First-principles data

formula & symmetry & theory & unscreened Drude plasma frequency ħω_p [eV] & smallest principal value of unscreened ħω_p [eV] & lowest plasmon energy [eV] & solar absorptivity of the opaque material [%] & luminous transmittance T_lum for a 10 nm thin film [%] & bandwidth of hyperbolic dispersion [eV] \\
\hline
Ga2LaSr & P2_1/m, no. 11 & DFT (r2SCAN) & 1.93 & 1.38 & 11.53 & 50 & 26 & 0.00 \\